Simulation summary

Crystal & Space group & Theory & Volume of the unit cell (16 atoms) [Å³] \\
\hline
ordered GaSb$_{0.25}$P$_{0.75}$ & #186 & LDA & 348.1 \\